r2SCAN+SOC gives C3 S2 Se1 Y6 (C2/m) a valence-band spin-splitting energy of 0.00 meV, a k-linear spin-splitting coefficient of the valence band of 0.00 eV Å, a conduction band spin-splitting energy of 0.00 meV and a k-linear conduction-band spin-splitting coefficient of 0.00 eV Å. r2SCAN+SOC predicts that C13H8AgF3N4O3S2 (P-1) has a valence-band spin-splitting energy of 0.00 meV, a k-linear spin-splitting coefficient of the valence band of 0.00 eV Å, a conduction band spin-splitting energy of 0.00 meV and a k-linear conduction-band spin-splitting coefficient of 0.00 eV Å. r2SCAN+SOC predicts that Ba2In5P5 (Pnma) has a valence-band spin-splitting energy of 0.00 meV, a k-linear spin-splitting coefficient of the valence band of 0.00 eV Å, a conduction band spin-splitting energy of 0.00 meV and a k-linear conduction-band spin-splitting coefficient of 0.00 eV Å. r2SCAN+SOC gives Ca1 F8 In2 (C2/m) a valence-band spin-splitting energy of 0.00 meV, a k-linear spin-splitting coefficient of the valence band of 0.00 eV Å, a conduction band spin-splitting energy of 0.00 meV and a k-linear conduction-band spin-splitting coefficient of 0.00 eV Å. r2SCAN+SOC predicts that NaLiGe2F6 (C2/c) has a valence-band spin-splitting energy of 0.00 meV, a k-linear spin-splitting coefficient of the valence band of 0.00 eV Å, a conduction band spin-splitting energy of 0.00 meV and a k-linear conduction-band spin-splitting coefficient of 0.00 eV Å. r2SCAN+SOC predicts that Cl2 Li1 Rb1 (Cmcm) has a valence-band spin-splitting energy of 0.00 meV, a k-linear spin-splitting coefficient of the valence band of 0.00 eV Å, a conduction band spin-splitting energy of 0.00 meV and a k-linear conduction-band spin-splitting coefficient of 0.00 eV Å. r2SCAN+SOC predicts that F5 Hf1 K1 O1 Rb2 (I4mm) has a valence-band spin-splitting energy of 0.00 meV and a conduction band spin-splitting energy of 0.00 meV. r2SCAN+SOC predicts that Pd3 Rb2 S4 (Fmmm) has a valence-band spin-splitting energy of 0.00 meV, a k-linear spin-splitting coefficient of the valence band of 0.00 eV Å, a conduction band spin-splitting energy of 0.00 meV and a k-linear conduction-band spin-splitting coefficient of 0.00 eV Å. r2SCAN+SOC gives C18H12F4 (P-1) a valence-band spin-splitting energy of 0.00 meV, a k-linear spin-splitting coefficient of the valence band of 0.00 eV Å, a conduction band spin-splitting energy of 0.00 meV and a k-linear conduction-band spin-splitting coefficient of 0.00 eV Å. r2SCAN+SOC predicts that In1 La1 Se3 Zn1 (Cmcm) has a valence-band spin-splitting energy of 0.00 meV, a k-linear spin-splitting coefficient of the valence band of 0.00 eV Å, a conduction band spin-splitting energy of 0.00 meV and a k-linear conduction-band spin-splitting coefficient of 0.00 eV Å. r2SCAN+SOC predicts that C18H26N2O14S2 (P-1) has a valence-band spin-splitting energy of 0.00 meV, a k-linear spin-splitting coefficient of the valence band of 0.00 eV Å, a conduction band spin-splitting energy of 0.00 meV and a k-linear conduction-band spin-splitting coefficient of 0.00 eV Å. r2SCAN+SOC gives Ag1 Al1 O4 Zn2 (I-42m) a valence-band spin-splitting energy of 40 meV and a conduction band spin-splitting energy of 0.00 meV. r2SCAN+SOC predicts that B1 Cs1 N2 Na2 (I4/mmm) has a valence-band spin-splitting energy of 0.00 meV, a k-linear spin-splitting coefficient of the valence band of 0.00 eV Å, a conduction band spin-splitting energy of 0.00 meV and a k-linear conduction-band spin-splitting coefficient of 0.00 eV Å. r2SCAN+SOC gives C18H16N2S4 (P21/c) a valence-band spin-splitting energy of 0.00 meV, a k-linear spin-splitting coefficient of the valence band of 0.00 eV Å, a conduction band spin-splitting energy of 0.00 meV and a k-linear conduction-band spin-splitting coefficient of 0.00 eV Å. r2SCAN+SOC gives C4H6O6Zn (P21/c) a valence-band spin-splitting energy of 0.00 meV, a k-linear spin-splitting coefficient of the valence band of 0.00 eV Å, a conduction band spin-splitting energy of 0.00 meV and a k-linear conduction-band spin-splitting coefficient of 0.00 eV Å. r2SCAN+SOC gives TlSH (Cmcm) a valence-band spin-splitting energy of 0.00 meV, a k-linear spin-splitting coefficient of the valence band of 0.00 eV Å, a conduction band spin-splitting energy of 0.00 meV and a k-linear conduction-band spin-splitting coefficient of 0.00 eV Å. r2SCAN+SOC gives Ba1 Br5 Cs1 Li2 (P4/mmm) a valence-band spin-splitting energy of 0.00 meV, a k-linear spin-splitting coefficient of the valence band of 0.00 eV Å, a conduction band spin-splitting energy of 0.00 meV and a k-linear conduction-band spin-splitting coefficient of 0.00 eV Å. r2SCAN+SOC predicts that KLuMo2O8 (potassium lutetium double molybdate) (Pbcn) has a valence-band spin-splitting energy of 0.00 meV, a k-linear spin-splitting coefficient of the valence band of 0.00 eV Å, a conduction band spin-splitting energy of 0.00 meV and a k-linear conduction-band spin-splitting coefficient of 0.00 eV Å. r2SCAN+SOC gives Cr2 O8 Ti1 (C2/c) a valence-band spin-splitting energy of 0.00 meV, a k-linear spin-splitting coefficient of the valence band of 0.00 eV Å, a conduction band spin-splitting energy of 0.00 meV and a k-linear conduction-band spin-splitting coefficient of 0.00 eV Å. r2SCAN+SOC predicts that B1 Na1 O14 S4 (P21/c) has a valence-band spin-splitting energy of 0.00 meV, a k-linear spin-splitting coefficient of the valence band of 0.00 eV Å, a conduction band spin-splitting energy of 0.00 meV and a k-linear conduction-band spin-splitting coefficient of 0.00 eV Å. r2SCAN+SOC gives Mg1 Na2 O8 P2 Sr1 (P21/c) a valence-band spin-splitting energy of 0.00 meV, a k-linear spin-splitting coefficient of the valence band of 0.00 eV Å, a conduction band spin-splitting energy of 0.00 meV and a k-linear conduction-band spin-splitting coefficient of 0.00 eV Å. r2SCAN+SOC predicts that O6 Si2 Ti1 (Pbca) has a valence-band spin-splitting energy of 0.00 meV, a k-linear spin-splitting coefficient of the valence band of 0.00 eV Å, a conduction band spin-splitting energy of 0.00 meV and a k-linear conduction-band spin-splitting coefficient of 0.00 eV Å. r2SCAN+SOC predicts that Ca6 F1 N1 Pb2 (Fm-3m) has a valence-band spin-splitting energy of 0.00 meV, a k-linear spin-splitting coefficient of the valence band of 0.00 eV Å, a conduction band spin-splitting energy of 0.00 meV and a k-linear conduction-band spin-splitting coefficient of 0.00 eV Å. r2SCAN+SOC predicts that Al6 F21 Na1 Rb2 (C2) has a valence-band spin-splitting energy of 4 meV and a conduction band spin-splitting energy of 0.00 meV.